First-principles data

Within r2SCAN+rVV10, ZnBeTe2 in Pmn21 is found to have an rms displacement u_rms of Te along [100] at T = 298 K of 0.093 Å, a r.m.s. amplitude of vibration of tellurium parallel to the b axis at 298 K of 0.092 Å and a square root of the c-axis mean-square displacement (MSD) of Te at 298 K of 0.093 Å. Within r2SCAN+rVV10, Cu₄HfTe₄ in I4̄2m, tetragonal is found to have a square root of the c-axis mean-square displacement (MSD) of Cu at 298 K of 0.113 Å, a u_rms,⊥c(Cu, 298 K) of 0.121 Å, a square root of the c-axis mean-square displacement (MSD) of Hf at 298 K of 0.076 Å, a u_rms,⊥c(Hf, 298 K) of 0.081 Å, a square root of the c-axis mean-square displacement (MSD) of Te at 298 K of 0.098 Å and a u_rms,⊥c(Te, 298 K) of 0.099 Å. BaO₂Zn in Cmcm, orthorhombic was studied in r2SCAN meta-GGA, where its rms displacement u_rms of Ba along [100] at T = 298 K equals 0.074 Å, its r.m.s. amplitude of vibration of barium parallel to the b axis at 298 K equals 0.083 Å, its square root of the c-axis mean-square displacement (MSD) of Ba at 298 K equals 0.100 Å, its rms displacement u_rms of Zn along [100] at T = 298 K equals 0.083 Å, its r.m.s. amplitude of vibration of zinc parallel to the b axis at 298 K equals 0.075 Å and its square root of the c-axis mean-square displacement (MSD) of Zn at 298 K equals 0.077 Å. Within r2SCAN meta-GGA, BaSrCu2Se2F2 in P4mm is found to have a square root of the c-axis mean-square displacement (MSD) of Ba at 298 K of 0.103 Å, a u_rms,⊥c(Ba, 298 K) of 0.091 Å, a square root of the c-axis mean-square displacement (MSD) of Sr at 298 K of 0.103 Å, a u_rms,⊥c(Sr, 298 K) of 0.096 Å, a square root of the c-axis mean-square displacement (MSD) of Cu at 298 K of 0.135 Å and a u_rms,⊥c(Cu, 298 K) of 0.194 Å. Sr2MnSi2O7 in P-421m was studied in r2SCAN+U, where its square root of the c-axis mean-square displacement (MSD) of O at 298 K equals 0.092 Å and its u_rms,⊥c(O, 298 K) equals 0.109 Å. La₃O₇Os in Cmcm, orthorhombic was studied in r2SCAN meta-GGA, where its rms displacement u_rms of La along [100] at T = 298 K equals 0.071 Å, its r.m.s. amplitude of vibration of lanthanum parallel to the b axis at 298 K equals 0.100 Å, its square root of the c-axis mean-square displacement (MSD) of La at 298 K equals 0.070 Å, its rms displacement u_rms of Os along [100] at T = 298 K equals 0.055 Å, its r.m.s. amplitude of vibration of osmium parallel to the b axis at 298 K equals 0.063 Å and its square root of the c-axis mean-square displacement (MSD) of Os at 298 K equals 0.051 Å. CaLa₂O₆Rh in P2₁/c, monoclinic was studied in r2SCAN meta-GGA, where its rms displacement u_rms of Rh along [100] at T = 298 K equals 0.056 Å, its r.m.s. amplitude of vibration of rhodium parallel to the b axis at 298 K equals 0.056 Å, its square root of the c-axis mean-square displacement (MSD) of Rh at 298 K equals 0.057 Å, its rms displacement u_rms of O along [100] at T = 298 K equals 0.088 Å, its r.m.s. amplitude of vibration of oxygen parallel to the b axis at 298 K equals 0.089 Å and its square root of the c-axis mean-square displacement (MSD) of O at 298 K equals 0.091 Å. PdRb₂Se₂ in Immm, orthorhombic was studied in r2SCAN+rVV10, where its rms displacement u_rms of Rb along [100] at T = 298 K equals 0.141 Å, its r.m.s. amplitude of vibration of rubidium parallel to the b axis at 298 K equals 0.145 Å, its square root of the c-axis mean-square displacement (MSD) of Rb at 298 K equals 0.137 Å, its rms displacement u_rms of Pd along [100] at T = 298 K equals 0.087 Å, its r.m.s. amplitude of vibration of palladium parallel to the b axis at 298 K equals 0.097 Å and its square root of the c-axis mean-square displacement (MSD) of Pd at 298 K equals 0.119 Å. Within r2SCAN meta-GGA, LiSr3TaO6 in R-3c is found to have a square root of the c-axis mean-square displacement (MSD) of O at 298 K of 0.111 Å and a u_rms,⊥c(O, 298 K) of 0.104 Å. MnO₆SeSr in P312, trigonal was studied in r2SCAN+U, where its square root of the c-axis mean-square displacement (MSD) of O at 298 K equals 0.087 Å and its u_rms,⊥c(O, 298 K) equals 0.079 Å. F₈In₂Mn in C2/m, monoclinic was studied in r2SCAN+U, where its rms displacement u_rms of Mn along [100] at T = 298 K equals 0.082 Å, its r.m.s. amplitude of vibration of manganese parallel to the b axis at 298 K equals 0.105 Å, its square root of the c-axis mean-square displacement (MSD) of Mn at 298 K equals 0.087 Å, its rms displacement u_rms of In along [100] at T = 298 K equals 0.073 Å, its r.m.s. amplitude of vibration of indium parallel to the b axis at 298 K equals 0.076 Å and its square root of the c-axis mean-square displacement (MSD) of In at 298 K equals 0.100 Å. Within r2SCAN meta-GGA, Nb₅Si₃ in I4/mcm, tetragonal is found to have a square root of the c-axis mean-square displacement (MSD) of Nb at 298 K of 0.055 Å, a u_rms,⊥c(Nb, 298 K) of 0.054 Å, a square root of the c-axis mean-square displacement (MSD) of Si at 298 K of 0.064 Å and a u_rms,⊥c(Si, 298 K) of 0.057 Å.